r2SCAN + spin-orbit coupling gives n-type conduction in CdCl2 (No. 166) a Seebeck coefficient at 900 K (doping 1e+18 per cm³) of -515 μV/K, a Seebeck coefficient at 900 K (doping 1e+19 per cm³) of -319 μV/K and a Seebeck coefficient at 900 K (doping 1e+20 per cm³) of -141 μV/K.
DFT (r2SCAN) predicts that Ca2Pb (No. 62) has a mean Bader basin volume (Ca) of 17.4 Å³ and a mean Bader basin volume (Pb) of 63.1 Å³.
DFT (r2SCAN) predicts that CuAuAl4 (No. 123) has a states at Fermi level with spin-orbit coupling of 0.26 per eV per atom.
DFT (r2SCAN) gives a CaCd gate electrode on SiO2 (remark: a learned potential made the glass) an effective work function of 3.021 eV and a work function of the parted electrode of 2.726 eV.
r2SCAN+rVV10 with HSE06 band edges predicts that iron on the cadmium site (Fe_Cd) in CdTe has a zero phonon line (electron capture at charge +1) of 1.16 eV, a relaxation energy (electron capture at charge +1) of 0.15 eV, a mean phonon energy (electron capture at charge +1) of 16 meV, a lower bound on the Huang Rhys factor (electron capture at charge +1) of 9.5, a classical barrier to nonradiative capture (electron capture at charge +1) of 1.65 eV and an emission peak if radiative (electron capture at charge +1) of 1.01 eV.
G0W0 from r2SCAN predicts that calcite-type VBO3 (R-3c) (start: r²SCAN) has a splitting of the conduction edge between the spins by G0W0 from r2SCAN of 1.33 eV and a splitting of the valence edge between the spins by G0W0 from r2SCAN of 2.98 eV.
r2SCAN+rVV10 shifted to the HSE06 gap gives Sr3Er2UAs6 (C2/m) a refractive index at long wavelengths of 3.37, an electronic permittivity of 11.4, a refractive index at 589 nm of 4.65, a birefringence at long wavelengths of 0.284, a birefringence at 589 nm of 0.464 and an onset of direct absorption at 1 per μm of 1.39 eV.
DFT (r2SCAN) gives MgHf2CoIr2Al2 (P-4m2) a field gradient Vzz (Al) of 0.07 ×10²¹ V/m², a quadrupole coupling size (Al) of 0.232 MHz and a highest NQR line (Al) of 0.069 MHz.
DFT (PBEsol) predicts that ordered KIn0.5Ga0.5S2 (No. 82) (remark: doubtful: the cell is unstable against strain in DFT) has an elastic constant C11 of 70.62 GPa, an elastic constant C12 of 25.72 GPa, an elastic constant C13 of 21.24 GPa, an elastic constant C33 of 22.81 GPa and an elastic constant C44 of 13.70 GPa.
DFT (r2SCAN) gives La2Rh2Au3 (C2/m) a volume of 21.2 Å³/atom.
DFT (r2SCAN) gives Sc2Pd4CuSn (No. 166) a states at Fermi level with spin-orbit coupling of 0.42 per eV per atom.
r2SCAN+U predicts that Co3W(PO4)6 (No. 1) has an electrons per atom (filled shells, Co 3d) of 6.7, a band centre from the Fermi level (filled shells, Co 3d) of -5.01 eV, an electrons per atom (filled shells, W 5d) of 3.0, a band centre from the Fermi level (filled shells, W 5d) of -5.73 eV, an electrons per atom (filled shells, P 3p) of 1.0 and a band centre from the Fermi level (filled shells, P 3p) of -5.22 eV.